Computed values

When ZrO2 (100) [P42/nmc] contacted by FePd (100) [P4/mmm] is calculated with r2SCAN+rVV10 with HSE06 band edges (remark: this method failed a lab check: a barrier's change between two metals on one substrate), the electron barrier height is 1.17 eV and the hole barrier height is 4.53 eV.